Compound, Symmetry, Theory, Remark, Result, experimental value
hexagonal BaPdO3, #186, r²SCAN + spin-orbit coupling, -, intrinsic σ/τ at 900 K 0.00013 ×10¹⁸ per Ω m s, -
monoclinic CaZnAs, #12, r²SCAN + spin-orbit coupling, "The undoped crystal's own electrons and holes change the coefficient by 10 μV/K or more up to 10¹⁸ per cm³ at 600 K and up to 10¹⁹ at 900 K, and the second set's often at heavier doping and lower temperature too. Those values hang on the gap, and on giving electrons and holes the same relaxation time. r2SCAN usually makes a gap too narrow. HSE06 gives these bands a gap of 0.77 eV", Seebeck coefficient at zero doping and T = 300 K -211 uV/K; Seebeck coefficient at zero doping and T = 600 K -63 uV/K; Seebeck coefficient at zero doping and T = 900 K -11 uV/K, -
tetragonal ScAgGa2, #123, r²SCAN, -, electronic density of states at the Fermi level N(EF) 0.46 per eV per atom, -
KNaBeI4, P21/m, r²SCAN+rVV10, -, K 3p orbital occupancy per atom 6.0; band center ε_3p − E_VBM of occupied K states -13.13 eV; I 5p orbital occupancy per atom 5.4; band center ε_5p − E_VBM of occupied I states -1.43 eV, -
monoclinic Li2SnS3, #15, Boltzmann equation in r²SCAN, -, r2SCAN Boltzmann-equation mean phonon linewidth relative to frequency at room temperature 11.31 %, -
eta-Cu2In, #194, GGA-PBEsol, -, average volume per atom 14.7 Å³ per atom, -
tetragonal Ba2Pd4CuGe3, #115, r²SCAN, -, unscreened free-carrier plasma energy ħω_p 4.39 eV; lowest principal unscreened plasma frequency 3.00 eV; lowest plasmon energy 12.06 eV; localized surface plasmon resonance quality factor −ε1/ε2 at 633 nm 0.47; solar energy absorption of an opaque layer 39 %; visible light transmittance of a 10 nm film 42 %, -
tetragonal Sc2ZrSnB, #123, r²SCAN, -, average atomic basin volume of scandium from Bader analysis 11.9 Å3; average atomic basin volume of zirconium from Bader analysis 17.0 Å3; average atomic basin volume of tin from Bader analysis 39.5 Å3; average atomic basin volume of boron from Bader analysis 19.3 Å3, -
AlGa3O4, C2, HSE, doubtful: it includes the strain energy of another functional's geometry, enthalpy of mixing ΔH_mix from the Immm end members GaO and AlO -26.55 meV per atom, -
hexagonal Fe2Al5, #194, r²SCAN, -, incompressibility 119 GPa, -
monoclinic In3PaBr7, #8, r²SCAN+rVV10, -, "unsigned on-site spin magnetic moment (Pa, w/ SOC) 0.88 μ_B; net spin magnetisation including spin-orbit coupling 0.93 μB per formula unit", -
rhombohedral Na2RuTeO6, #146, r²SCAN, -, electron mass m* in the basal (ab) plane 8.4 m_e; electron m* (∥ c) 36 m_e, -
triclinic C17H15NO2S, #2, r²SCAN+rVV10, -, C 2p orbital occupancy per atom 2.8; band center ε_2p − E_VBM of occupied C states -5.16 eV; H 1s orbital occupancy per atom 0.7; band center ε_1s − E_VBM of occupied H states -6.02 eV; O 2p orbital occupancy per atom 4.4; band center ε_2p − E_VBM of occupied O states -4.17 eV, -
rock-salt potassium fluoride, -, rev-vdW-DF2, -, incompressibility 33 GPa, "bulk modulus = 30.5 GPa (rocksalt, 293 K)"
triclinic C18H12N2S2, #2, r²SCAN+D3(BJ), -, average volume per atom 10.4 Å³ per atom, -
tetragonal strontium arsenide, #122, r²SCAN+rVV10 shifted to the HSE06 gap, -, RI at 589 nm (polarization ⊥ c) 3.13; c-axis refractive index at 589 nm 3.04, -